When BeHgGeSe4 (I-4) is calculated with r2SCAN, the hole conductivity effective mass (directional harmonic mean) is 0.278 m₀, the G_Hill is 23.62 GPa, the E_VRH is 60.16 GPa, the C11 is 64.74 GPa and the C12 is 29.00 GPa. When MoSi₂N₄ monolayer supported on AuAl₂(111) is calculated with r2SCAN+rVV10, the unrelaxed work of separation W_sep is 0.318 J/m2, the equilibrium interlayer distance deq is 3.284 Å, the WF of the contact is 4.345 eV and the vacuum level (VL) shift due to the added sheet is -0.479 eV. When the fluorine–vacancy complex (Fᵢ–v_{Ge}) in zinc blende Si₀.₅Ge₀.₅ (an ordered alloy) is calculated with HSE06 (remark: v_Ge–F_i(+1) can rearrange into a lower defect; v_Ge–F_i can rearrange into a lower defect), the magnetic moment (q = +1) is 0 Bohr magnetons. We ran r2SCAN, with PBEsol+U's ε∞ on FeSrTeO₆ (#5) and found that its ω_max(Γ) with LO–TO splitting is 731 cm^-1 and its birefringence in the static limit is 2.08.